Sr2Al3O6F (P-1)
functional: r²SCAN shifted to the HSE06 gap
optical absorption edge at 1 μm⁻¹ (direct transitions only): 6.74 eV
calculated blueshift of the absorption onset from the bandgap: 0.54 eV
optical absorption edge at 10 μm⁻¹ (direct transitions only): 7.36 eV
optical absorption coefficient for vertical transitions at a wavelength of 589 nm: 0.00 per μm
ideal solar cell efficiency for a 0.5 μm thick absorber with direct absorption only: 0.0 %

C14H20O3 (P-1, no. 2)
functional: r²SCAN+rVV10 shifted to the HSE06 gap
optical absorption edge at 1 μm⁻¹ (direct transitions only): 5.81 eV
calculated blueshift of the absorption onset from the bandgap: 0.05 eV
optical absorption edge at 10 μm⁻¹ (direct transitions only): 6.13 eV
optical absorption coefficient for vertical transitions at a wavelength of 589 nm: 0.00 per μm
ideal solar cell efficiency for a 0.5 μm thick absorber with direct absorption only: 0.0 %

SrHgBe2F8 (C2/m)
functional: r²SCAN shifted to the HSE06 gap
optical absorption edge at 1 μm⁻¹ (direct transitions only): 6.15 eV
calculated blueshift of the absorption onset from the bandgap: 0.56 eV
optical absorption edge at 10 μm⁻¹ (direct transitions only): 7.08 eV
optical absorption coefficient for vertical transitions at a wavelength of 589 nm: 0.00 per μm
ideal solar cell efficiency for a 0.5 μm thick absorber with direct absorption only: 0.0 %

CsIF2 (P6_3/mmc, no. 194)
functional: r²SCAN shifted to the HSE06 gap
optical absorption edge at 1 μm⁻¹ (direct transitions only): 6.05 eV
calculated blueshift of the absorption onset from the bandgap: 2.12 eV
optical absorption edge at 10 μm⁻¹ (direct transitions only): 6.75 eV
optical absorption coefficient for vertical transitions at a wavelength of 589 nm: 0.00 per μm
ideal solar cell efficiency for a 0.5 μm thick absorber with direct absorption only: 0.0 %

C10H16N6S (P-1)
functional: r²SCAN+rVV10 shifted to the HSE06 gap
optical absorption edge at 1 μm⁻¹ (direct transitions only): 3.80 eV
calculated blueshift of the absorption onset from the bandgap: 0.03 eV
optical absorption edge at 10 μm⁻¹ (direct transitions only): 5.43 eV
optical absorption coefficient for vertical transitions at a wavelength of 589 nm: 0.00 per μm
ideal solar cell efficiency for a 0.5 μm thick absorber with direct absorption only: 0.3 %

RbLiB2Br8 (R-3, no. 148)
functional: r²SCAN+rVV10 shifted to the HSE06 gap
optical absorption edge at 1 μm⁻¹ (direct transitions only): 6.02 eV
calculated blueshift of the absorption onset from the bandgap: 0.04 eV
optical absorption edge at 10 μm⁻¹ (direct transitions only): 6.38 eV
optical absorption coefficient for vertical transitions at a wavelength of 589 nm: 0.00 per μm
ideal solar cell efficiency for a 0.5 μm thick absorber with direct absorption only: 0.0 %

K6Cu2O5 (C2/m, no. 12)
functional: r²SCAN shifted to the HSE06 gap
optical absorption edge at 1 μm⁻¹ (direct transitions only): 2.82 eV
calculated blueshift of the absorption onset from the bandgap: 0.01 eV
optical absorption edge at 10 μm⁻¹ (direct transitions only): 3.42 eV
optical absorption coefficient for vertical transitions at a wavelength of 589 nm: 0.00 per μm
ideal solar cell efficiency for a 0.5 μm thick absorber with direct absorption only: 3.7 %

Li2MnSnS4 (Pc, no. 7)
functional: r²SCAN shifted to the HSE06 gap
optical absorption edge at 1 μm⁻¹ (direct transitions only): 3.22 eV
calculated blueshift of the absorption onset from the bandgap: 0.04 eV
optical absorption edge at 10 μm⁻¹ (direct transitions only): 3.55 eV
optical absorption coefficient for vertical transitions at a wavelength of 589 nm: 0.00 per μm
ideal solar cell efficiency for a 0.5 μm thick absorber with direct absorption only: 2.7 %

K3Na3N2O8 (Pbcn, no. 60)
functional: r²SCAN shifted to the HSE06 gap
optical absorption edge at 1 μm⁻¹ (direct transitions only): 7.44 eV
calculated blueshift of the absorption onset from the bandgap: 1.20 eV
optical absorption edge at 10 μm⁻¹ (direct transitions only): 7.86 eV
optical absorption coefficient for vertical transitions at a wavelength of 589 nm: 0.00 per μm
ideal solar cell efficiency for a 0.5 μm thick absorber with direct absorption only: 0.0 %

KBrCl3 (P1, no. 1)
functional: r²SCAN+rVV10 shifted to the HSE06 gap
optical absorption edge at 1 μm⁻¹ (direct transitions only): 3.78 eV
calculated blueshift of the absorption onset from the bandgap: 0.18 eV
optical absorption edge at 10 μm⁻¹ (direct transitions only): 3.88 eV
optical absorption coefficient for vertical transitions at a wavelength of 589 nm: 0.00 per μm
ideal solar cell efficiency for a 0.5 μm thick absorber with direct absorption only: 0.4 %

K2Ni(NO3)4 (Cc, no. 9)
functional: r²SCAN+U shifted to the HSE06 gap
optical absorption edge at 1 μm⁻¹ (direct transitions only): 5.21 eV
calculated blueshift of the absorption onset from the bandgap: 0.25 eV
optical absorption edge at 10 μm⁻¹ (direct transitions only): 6.05 eV
optical absorption coefficient for vertical transitions at a wavelength of 589 nm: 0.00 per μm
ideal solar cell efficiency for a 0.5 μm thick absorber with direct absorption only: 0.0 %

AgAsO4 (C2/c, no. 15)
functional: r²SCAN shifted to the HSE06 gap
optical absorption edge at 1 μm⁻¹ (direct transitions only): 2.96 eV
calculated blueshift of the absorption onset from the bandgap: 0.17 eV
optical absorption edge at 10 μm⁻¹ (direct transitions only): 3.22 eV
optical absorption coefficient for vertical transitions at a wavelength of 589 nm: 0.00 per μm
ideal solar cell efficiency for a 0.5 μm thick absorber with direct absorption only: 5.4 %